| compound | symmetry | method | result |
|---|---|---|---|
| La4BiAsSb2 | #10 | HISS+SOC | unit cell volume 271.3 Å³; number of formula units Z 1; volume per atom 33.91 Å³ |
| BaCu2Ga5 | #12 | PET-OMat-S (machine-learned potential) | conventional cell volume 310.2 Å³; number of atoms in the cell 16; volume per atom 19.39 Å³ |
| InGa3AlN5 | #160 | GFN1-xTB (tight binding) | cell volume V (hexagonal axes) 408.7 Å³; number of formula units Z 3; volume per atom 13.62 Å³ |
| CaCu2O3 | Cmmm | HSE12 | unit cell volume 142.8 Å³; number of formula units Z 2 |
| RhCu | #141 | SevenNet-l3i5 (machine-learned potential) | volume of the conventional unit cell (Z = 4) 105.1 Å³; volume per atom 13.13 Å³ |
| NaAgCl2 | #123 | GGA-PBEsol | cell volume 83.20 Å³; number of atoms in the cell 4; volume per atom 20.80 Å³ |
| Au | Im-3m | PET-MAD-S 1.6 (machine-learned potential) | cell volume V 35.65 Å³; number of atoms in the cell 2 |
| alpha-NaAlO2 | - | GGA-PBEsol | unit cell volume (hexagonal axes) 113.3 Å³; number of formula units Z 3 |
| PtNiGeSi | #11 | MACE-MPA-0 (machine-learned potential) | cell volume V (8 atoms) 116.5 Å³; volume per atom 14.56 Å³ |
| MgCuAl | #74 | optB88-vdW | unit-cell volume (12 atoms) 190.2 Å³ |
| Ta2CN | #187 | GGA-PBEsol | unit-cell volume 87.57 Å³; number of atoms in the cell 8 |
| Ta2NbSi2C5 | #156 | HSE | volume of the conventional unit cell (Z = 1) 124.8 Å³ |
| SrPtO3 | #62 | r²SCAN | volume of the conventional unit cell 250.2 Å³; number of atoms in the cell 20 |
| Fe2InSe2 | #12 | r²SCAN | unit cell volume (Z = 2) 211.9 Å³; volume per atom 21.19 Å³ |
| RbNaMg3O4 | #8 | r²SCAN | conventional cell volume 248.9 Å³; number of atoms in the cell 18 |
| RePd5Si | #123 | PET-OMat-S (machine-learned potential) | unit cell volume 106.7 Å³; number of formula units Z 1 |